Computed values

When cesium silver bismuth chloride double perovskite is calculated with r2SCAN+rVV10, the bulk modulus is 32 GPa.

We ran r2SCAN+rVV10 on PtAuSe4 [C2/m] and found that its formation energy is -0.20 eV per atom.

When Ga3 Sc2 Zn1 [P3m1, trigonal] is calculated with r²SCAN, the states at the Fermi level per eV per atom of its element (Sc 3d) is 0.93, the states at the Fermi level per eV per atom of its element (Zn 3d) is 0.014, the states at the Fermi level per eV per atom of its element (Ga 4s) is 0.020 and the states at the Fermi level per eV per atom of its element (Ga 4p) is 0.16.

We ran r2SCAN+rVV10 on Cl4 Cs1 Rb1 Tl2 [P2/m, monoclinic] and found that its energy above hull is 40 meV/atom, its cohesive energy is 3.17 eV/atom, its density is 4.54 g/cm³ and its formation energy with spin-orbit coupling is -1.677 eV/atom.

When p-type carriers in wurtsalt ZnZrN2 is calculated with r2SCAN + spin-orbit coupling, the Seebeck coefficient at 900 K (doping 1e+18 per cm³) is 700 μV/K, the Seebeck coefficient at 900 K (doping 1e+19 per cm³) is 502 μV/K, the Seebeck coefficient at 900 K (doping 1e+20 per cm³) is 310 μV/K and the Seebeck coefficient at 900 K (doping 1e+21 per cm³) is 163 μV/K.

We ran r2SCAN+rVV10 on C20H16FeN6O10 [P-1, triclinic] and found that its formation energy is -0.45 eV per atom.

We ran r2SCAN+U on wolframite-type manganese molybdate (at T = 600 K) and found that its frequency below which heat is carried in 100 nm grains (50%) is 97 cm-1 and its frequency below which heat is carried in 100 nm grains (90%) is 359 cm-1.

We ran HSE06 + spin-orbit coupling on TaNiTe5 [Cmcm] and found that its undoped Seebeck coefficient with scattering by density of states (300 K) is 0 μV/K, its undoped Seebeck coefficient with scattering by density of states (600 K) is 4 μV/K and its undoped Seebeck coefficient with scattering by density of states (900 K) is 2 μV/K.